compound, symmetry, system, theory, net moment [μB/atom]
GaFeY₂, P4/mmm, -, r2SCAN, 0.00
Ga₂NiRh₃, P-3m1, "ε = -3% along [1-100], all other strain components zero", r2SCAN, 0.29
Ga₁₄MnSiAs₁₆, Cm, -, r2SCAN, 0.00
CrO₂H, Pmn2₁, -, r2SCAN+U, 0.00